{"compound": "Ca₂TiO₄", "space_group": "Fddd, orthorhombic", "system": "neutral Xe interstitial, 28-atom cell, from the pure elements", "method": "DFT (LDA)", "remark": "doubtful: it includes the strain energy of another functional's geometry", "formation energy [eV]": 3.19}
{"compound": "Cs₂NaVO₄", "space_group": "P2₁/m, monoclinic", "system": "neutral Cu interstitial, 32-atom cell, from the pure elements", "method": "DFT (LDA)", "remark": "doubtful: it includes the strain energy of another functional's geometry", "formation energy [eV]": 3.24}